{"compound": "Ba2NbWO6", "space_group": "Fm-3m", "method": "r²SCAN+U shifted to the HSE06 gap", "direct optical absorption coefficient α at λ = 589 nm [per μm]": 46, "ideal PCE at 0.5 μm absorber thickness (direct transitions only) [%]": 2.3}